First-principles data

r²SCAN with HSE06 band edges run on Ge(111)/ScCo interface (remark: this method failed its lab check) finished: electron Schottky barrier = 0.26 eV, hole Schottky barrier = 0.40 eV
HSE06 run on NiGe(001)/Ge(001) interface with Te substituted for Ge, impurity sheet density 1.03×10¹⁴ cm⁻² (remark: the Fermi level reaches a band edge; an idealized interface; the same calculation in r2SCAN failed its lab check) finished: electron Schottky barrier height = 0.70 eV, hole Schottky barrier height = 0.04 eV